Simulation summary

With r²SCAN+rVV10, we obtain for P63/mmc ZrNi3(10-11) on F-43m BAs(110) a shortest film–substrate distance of 1.89 Å and an interfacial dipole shift of -0.295 eV. With SevenNet-0 (machine-learned potential), we obtain for NiSiGe [P4/nmm] (1/1 SL) a bulk modulus K of 123 GPa.